Task: estimate the DFT (r2SCAN) result for PbTiTeO6 (P312).
Answer: unit cell volume 126.7 Å³, number of atoms in the cell 9 and volume per atom 14.08 Å³

Q: What does DFT (PBEsol) give for ordered Sr0.5Ca0.5O (#62)?
A: The unit cell volume (16 atoms) is 249.0 Å³ and the volume per atom is 15.56 Å³.